compound  space group  system  theory  result
orthorhombic perovskite praseodymium indate  -  at 600 K  r2SCAN meta-GGA  a-axis lattice thermal conductivity 2.2 W m-1 K-1; κ_ph ∥ b 2.0 W m-1 K-1; κ_L along c 2.2 W m-1 K-1
YMgIn  P63/mmc  -  r2SCAN meta-GGA  intraband plasma frequency 3.10 eV; Fermi-surface rms average of v_F 7.14 ×10⁵ m/s; product of resistivity and mean free path 38.5 ×10⁻¹⁶ Ω m²; minimum plasma frequency 2.81 eV; maximum plasma energy ħω_p 3.62 eV; figure of merit ρλ along the optimal transport axis 29.2 ×10⁻¹⁶ Ω m²
rhombohedral CdMn3Cl8  R-3m  -  r2SCAN+U+rVV10 shifted to the HSE06 gap  absorption threshold for vertical transitions at α = 1 μm⁻¹ 5.56 eV; computed excess of the optical onset over the energy gap 1.01 eV; absorption threshold for vertical transitions at α = 10 μm⁻¹ 6.35 eV; direct-transition absorption coefficient α(589 nm) 0.00 per μm; photovoltaic efficiency limit of a 0.5 μm film from direct optical transitions 0.0 %
α-vanadia  -  N dopant on an O site (N_O), site 4e at 0.25 0.1 0.49, in the growth that favours it most  r2SCAN+rVV10 with HSE06 band edges  E_form at the VBM (q = +3) -2.20 eV; E_form at the VBM (q = 0) 4.82 eV; E_form at the VBM (q = -1) 6.74 eV